{"compound": "LiBa4Np3O12 (lithium barium neptunium oxide)", "space_group": "Im-3m, cubic", "method": "r2SCAN", "volume of the conventional unit cell [Å³]": 652.4, "number of formula units Z": 2, "volume per atom [Å³]": 16.31}
{"compound": "CeIr3Si2 (cerium iridium silicide)", "space_group": "Imma, orthorhombic", "method": "r2SCAN", "unit cell volume [Å³]": 393.1, "number of atoms in the cell": 24}
{"compound": "Ca2ThS4 (calcium thorium sulfide)", "space_group": "Cmmm, orthorhombic", "method": "r2SCAN+D3(BJ)-ATM", "volume of the unit cell [Å³]": 378.2, "number of atoms in the cell": 14, "volume per atom [Å³]": 27.01}
{"compound": "TiSi4C5", "space_group": "I-4m2, tetragonal", "method": "r2SCAN", "volume of the unit cell (Z = 2) [Å³]": 217.6}
{"compound": "intermetallic PtZn3", "space_group": "I4/mmm, tetragonal", "method": "r2SCAN", "unit-cell volume (8 atoms) [Å³]": 111.5}
{"compound": "Ge2PbS3", "space_group": "P-3m1", "method": "LAK", "unit cell volume [Å³]": 140.2, "number of formula units Z": 1, "volume per atom [Å³]": 23.36}
{"compound": "intermetallic Mg3Sc", "space_group": "P6_3/mmc, hexagonal", "method": "SCAN+rVV10", "cell volume V [Å³]": 179.9, "number of atoms in the cell": 8}
{"compound": "Zr2Au3In3", "space_group": "Amm2", "method": "PBEsol", "volume of the conventional unit cell (Z = 2) [Å³]": 313.1}